DFT results

Ag3Co3NiRu (space group P1), P1 ordering, 53% unlike pairs / PBEsol / density ρ 10.37 g/cm^3 / mean nearest-neighbour distance 2.471 Å / lattice constant a 4.886 Å / cell length b 5.256 Å / unit-cell edge length c 8.852 Å
NaCuS (space group P63/mmc) / r²SCAN / density ρ 3.72 g/cm^3 / decomposition energy (negative if stable) 11 meV atom⁻¹ / cohesive energy (E_coh) 3.44 eV/atom
Ba2O13Y2Zn8 (space group Cm) / r²SCAN / density ρ 5.53 g/cm^3
Ag2Ba2La (space group C2/m) / r²SCAN / density ρ 5.69 g/cm^3 / decomposition energy (negative if stable) 23 meV atom⁻¹ / cohesive energy (E_coh) 2.94 eV/atom / electronic density of states at the Fermi level N(EF) 0.84 per eV per atom
Ni2Pd15Sr7 (space group P-3m1) / r²SCAN / density ρ 8.29 g/cm^3 / decomposition energy (negative if stable) 29 meV atom⁻¹ / cohesive energy (E_coh) 4.03 eV/atom / electronic density of states at the Fermi level N(EF) 0.37 per eV per atom
Ga2O3 (space group C2/c) / r2SCAN+U / density ρ 5.94 g/cm^3; vs measured: Ga2O3 (hexagonal): density 6440 kg/m³
CrRuTe3 (space group P2/c) / r2SCAN+rVV10 / density ρ 7.77 g/cm^3 / decomposition energy (negative if stable) 142 meV atom⁻¹ / cohesive energy (E_coh) 3.87 eV/atom / electronic density of states at the Fermi level N(EF) 0.19 per eV per atom
Hf7N7Te3 (space group P-6m2) / PBEsol / density ρ 10.72 g/cm^3 / decomposition energy (negative if stable) 64 meV atom⁻¹ / electronic density of states at the Fermi level N(EF) 0.18 per eV per atom
glassy Al2O3-HfO2-SiO2 (molar ratio 29.9:45.5:24.7) / r2SCAN+rVV10 (remark: a learned potential made the glass) / density ρ 5.443 g/cm^3 / elastic modulus 128.568 GPa / avg. CN of cations 5.098 / average distance between bonded atoms 1.909 Å / energy of formation from the elements -3.325 eV/atom
Br3Nb (space group Pmmn) / r2SCAN+rVV10 / density ρ 4.78 g/cm^3 / decomposition energy (negative if stable) 59 meV atom⁻¹ / cohesive energy (E_coh) 3.85 eV/atom
RuIrTeO6 (space group P312) / r2SCAN+rVV10 / density ρ 8.79 g/cm^3 / decomposition energy (negative if stable) 215 meV atom⁻¹ / cohesive energy (E_coh) 4.67 eV/atom / electronic density of states at the Fermi level N(EF) 0.25 per eV per atom
amorphous In72Zn28 oxide / r2SCAN+rVV10 (remark: a learned potential made the glass) / density ρ 6.615 g/cm^3 / elastic modulus 101 GPa / avg. CN of cations 5.22 / average distance between bonded atoms 2.119 Å / energy of formation from the elements -1.72 eV/atom